Calculated properties

| formula | symmetry | case | functional | remark | result |
|---|---|---|---|---|---|
| C12H14O4Zn | Cc, #9 | - | r²SCAN + SOC | - | valence-band spin splitting 0.00 meV; conduction band spin-splitting energy 0.00 meV |
| disilicon dinitride oxide | Cmc2_1, #36 | phosphorus–hydrogen defect pair (P_Si–H_i) | HSE06 | P_Si–H_i(+2) is lower with its parts further apart | pair binding energy for P_Si (q = +1) + H_i (q = +1) -> (P_Si–H_i) (q = +2) (positive = bound) -0.97 eV |